First-principles data

According to LDA, Ca3MgO4 (space group Pm-3m) (remark: doubtful: it includes the strain energy of another functional's geometry) has a ΔH<sub>mix</sub> relative to CaO (Fm-3m) and MgO (Fm-3m) of 95.83 meV/atom.
At the PET-OMAD-S (machine-learned potential) level, Mg<sub>3</sub>CaO<sub>4</sub> (space group Pm-3m, #221) shows a ΔH<sub>mix</sub> relative to CaO (Fm-3m) and MgO (Fm-3m) of 125.0 meV/atom.
According to LDA, CaMgO2 (space group P4/mmm) (remark: doubtful: it includes the strain energy of another functional's geometry) has a ΔH<sub>mix</sub> relative to CaO (Fm-3m) and MgO (Fm-3m) of 156.5 meV/atom.